We ran r²SCAN on Hf4PtSi5 (P42/nmc) and found that its volume of the unit cell is 334.0 Å³, its number of atoms in the cell is 20 and its volume per atom is 16.70 Å³.

When monoclinic CuAgTlF<sub>5</sub> (C2/c, no. 15) is calculated with r²SCAN, the unit-cell volume is 495.4 Å³ and the number of formula units Z is 4.